When Ca5 Cu3 (space group No. 140) is calculated with r2SCAN meta-GGA, the unit cell volume (Z = 4) is 863.0 Å³.
When Cu1 La2 O12 Sr2 W2 (space group No. 166) is calculated with DFT (PBEsol), the unit cell volume (hexagonal axes, Z = 3) is 709.6 Å³ and the volume per atom is 12.45 Å³.
When KNa2VO4 (space group I-42m) is calculated with r2SCAN meta-GGA, the unit cell volume (16 atoms) is 238.7 Å³.
We ran DFT (PBEsol) on Al1 N1 Ta1 Ti1 (space group No. 187) and found that its unit cell volume is 106.3 Å³, its number of formula units Z is 2 and its volume per atom is 13.28 Å³.
When Al4 Ga1 N2 Sb3 (space group No. 119) is calculated with DFT (PBEsol), the unit cell volume is 386.5 Å³ and the number of atoms in the cell is 20.
We ran PET-OMat-S+D3(BJ) (machine-learned potential) on Cd2 S1 Se4 Zn3 (space group No. 160) and found that its unit cell volume (hexagonal axes) is 729.1 Å³ and its number of formula units Z is 3.
When Cu4 Li1 Nb1 (space group No. 216) is calculated with r2SCAN meta-GGA, the unit cell volume is 314.5 Å³ and the number of formula units Z is 4.
We ran DFT (PBEsol) on Co2 Pd1 Si5 Ti1 (space group No. 156) and found that its unit cell volume is 126.1 Å³ and its number of atoms in the cell is 9.
We ran HSE06 hybrid DFT on Ag2CdGeS4 (space group I-42m) and found that its unit cell volume is 371.7 Å³, its number of atoms in the cell is 16 and its volume per atom is 23.23 Å³.
We ran r2SCAN+rVV10 on Al4 Ba1 (space group No. 139) and found that its unit cell volume (10 atoms) is 234.3 Å³ and its volume per atom is 23.43 Å³.
When C1 Hf1 La1 (space group No. 59) is calculated with DFT (PBEsol), the unit cell volume is 125.1 Å³ and the number of formula units Z is 2.
We ran r2SCAN meta-GGA on ordered Cs0.5Rb0.5AuF4 (space group No. 44) and found that its unit cell volume is 432.8 Å³, its number of atoms in the cell is 24 and its volume per atom is 18.03 Å³.
We ran r2SCAN meta-GGA on Sr2Ir3PdGa4 (space group P-4m2) and found that its unit cell volume is 191.3 Å³ and its number of atoms in the cell is 10.
When B1 ScAs is calculated with DFT (PBEsol), the unit cell volume is 158.4 Å³ and the number of formula units Z is 4.
When CdCl2-type CdBr2 is calculated with rev-vdW-DF2, the unit cell volume (hexagonal axes) is 267.7 Å³, the number of atoms in the cell is 9 and the volume per atom is 29.74 Å³.
When Ag1 Li1 (space group No. 166) is calculated with DFT (PBE), the unit cell volume (hexagonal axes) is 99.81 Å³, the number of atoms in the cell is 6 and the volume per atom is 16.64 Å³.
When Ca1 Pt3 Si1 (space group No. 107) is calculated with DFT (PBEsol), the unit cell volume (10 atoms) is 174.7 Å³ and the volume per atom is 17.47 Å³.
We ran r2SCAN+rVV10 on Au4 K3 Zn5 (space group No. 164) and found that its unit cell volume (Z = 1) is 302.2 Å³.
When ordered Mg0.25Zn0.75S0.25Te0.75 (space group No. 25) is calculated with SevenNet-0 (machine-learned potential), the unit cell volume is 223.4 Å³, the number of atoms in the cell is 8 and the volume per atom is 27.92 Å³.
We ran r2SCAN meta-GGA on Al1 Ge3 Ir4 Sr2 (space group No. 115) and found that its unit cell volume (Z = 1) is 187.2 Å³.
We ran r2SCAN+rVV10 on In24 Ru1 S36 Si11 (space group No. 1) and found that its unit cell volume (Z = 1) is 1766 Å³.
We ran r2SCAN meta-GGA on Li1 Mg1 Pd4 Sn2 (space group No. 166) and found that its unit cell volume (hexagonal axes, Z = 3) is 389.0 Å³.
When Cu4 Ge1 S8 Si1 Zn2 (space group No. 6) is calculated with HISS, the unit cell volume is 294.5 Å³ and the number of formula units Z is 1.
When Ag2BeHfTe4 (space group P-42m) is calculated with HSE06 hybrid DFT, the unit cell volume is 251.8 Å³ and the number of formula units Z is 1.